Calculated properties

* Zr<sub>2</sub>PdSi<sub>2</sub> [Immm, No. 71]: LDA (remark: doubtful: it includes the strain energy of another functional's geometry) energy per atom referenced to the C2/m structure 9.60 meV per atom